[DFT-r2SCAN] Bi3B6O14 (P1): total spin moment per formula unit = 1.00 μB